Calculated properties

TaMoNiAl [F-43m]
functional: r²SCAN+rVV10
unit-cell volume (Z = 4): 233.6 Å³
volume per atom: 14.60 Å³

Ti3NbC2N2 [R-3m]
functional: PBEsol
unit cell volume (hexagonal axes): 237.4 Å³
number of formula units Z: 3

AgLaZnIn2 [I-4m2]
functional: PBEsol+D3(BJ)
volume of the unit cell (Z = 2): 222.4 Å³
volume per atom: 22.24 Å³

In5GaAs6 [Cm]
functional: PBEsol
cell volume V: 654.8 Å³
number of formula units Z: 2

CaTbFe [Pnma]
functional: PBE
unit cell volume (Z = 4): 326.0 Å³
volume per atom: 27.17 Å³

CuTaO3 [C2/m]
functional: r2SCAN
unit cell volume (40 atoms): 548.4 Å³

MgGa2SiN4 [I-42m]
functional: r2SCAN
unit cell volume (Z = 2): 175.2 Å³
volume per atom: 10.95 Å³

Sn4Pb [I4/m]
functional: r2SCAN
unit cell volume: 282.1 Å³
number of formula units Z: 2

Fe3Al [Fm-3m]
functional: r2SCAN
unit cell volume (16 atoms): 193.6 Å³
volume per atom: 12.10 Å³

LaCo2Ga5 [Immm]
functional: r2SCAN
unit cell volume (Z = 2): 268.8 Å³

ZrTiSn2Se8 [P2/m]
functional: vdW-DF-cx
conventional cell volume (12 atoms): 304.9 Å³
volume per atom: 25.41 Å³

Cs2GeF2Br3Cl [Fmm2]
functional: r2SCAN
volume of the conventional unit cell (36 atoms): 1136 Å³